compound, symmetry, method, "relative contribution of phonon coherences to the lattice thermal conductivity at 300 K (BTE, r2SCAN+U) [%]", κ_lat anisotropy ratio (max/min) at 300 K from BTE calculations using r2SCAN with a Hubbard U correction, r2SCAN+U BTE phonon thermal conductivity κph in the direction of poorest heat conduction at 300 K [W/m·K], mean relative phonon linewidth at 300 K (r2SCAN+U) [%], average lattice thermal conductivity at 300 K (r2SCAN+U) [W/m·K]
Sr4Cu2O7, P2_1/c, Boltzmann equation in r²SCAN+U, 10.40, 1.34, 3.31, 2.9, 3.77